DFT results

Au₃PdLa₂Ge₄ (P4̄m2, tetragonal) / r²SCAN / mass density 10.2 g/cm^3
MoTe (R3̄, rhombohedral) / r²SCAN+rVV10 / mass density 6.99 g/cm^3 / decomposition energy (negative if stable) 6 meV atom⁻¹ / cohesive energy per atom 4.50 eV/atom / total density of states (TDOS) at EF 0.42 per eV per atom
TiAlLaBaO₆ (F4̄3m, cubic) / r²SCAN / mass density 6.28 g/cm^3 / cohesive energy per atom 6.59 eV/atom
LiBa3AlSb2Se2 (P2/m) / r²SCAN / mass density 4.72 g/cm^3 / decomposition energy (negative if stable) 1 meV atom⁻¹ / cohesive energy per atom 3.90 eV/atom